Calculated properties

## CdHg2Zn3S6 in No. 8
Stillinger-Weber (force field) results
cell volume (Z = 2): 534.5 Å³
volume per atom: 22.27 Å³

## Y6ScInN8 in R-3m
PBEsol results
cell volume (hexagonal axes): 656.6 Å³
number of atoms in the cell: 48